Computed values

DFT-r2SCAN predicts that MnBe2B2 in C2/m has a bulk modulus of 149 GPa.
DFT-r2SCAN gives RuAsSe in P21 a bulk modulus of 147 GPa.
DFT-r2SCAN gives Zr2Ta in C2/m a bulk modulus of 105 GPa.
r²SCAN+rVV10 predicts that CuGaI4 in I-4 has a bulk modulus of 15 GPa.
DFT-PBEsol predicts that Ta2HfAl9 in Fmmm has a bulk modulus of 130 GPa.
r²SCAN+rVV10 predicts that C4H4CuN4O6 in Pmna has a bulk modulus of 29 GPa.
DFT-PBEsol gives ZrTiVN3 in P312 a bulk modulus of 267 GPa.
DFT-HSE06 predicts that Pd5Sn in C2 has a bulk modulus of 167 GPa.
DFT-r2SCAN gives CuAl2Se3S in P1 a bulk modulus of 40 GPa.
DFT-PBEsol predicts that Au2CuSn4 in R-3m has a bulk modulus of 84 GPa.
r²SCAN+U predicts that FeCr2Ti3(PO4)6 in P1 has a bulk modulus of 123 GPa.
DFT-PBEsol predicts that Ta2GaC in R3m has a bulk modulus of 213 GPa.
DFT-r2SCAN gives HfMnGe in P-62m a bulk modulus of 125 GPa.
PET-OMat-S (machine-learned potential) predicts that Pd3NiGe8 in C2 has a bulk modulus of 107 GPa.
DFT-r2SCAN predicts that Ta2PtAl in Immm has a bulk modulus of 204 GPa.
DFT-r2SCAN gives gamma′-Ni3Al in Pm-3m a bulk modulus of 203 GPa. Experimentally, it has a bulk modulus of 174.3 GPa (γ').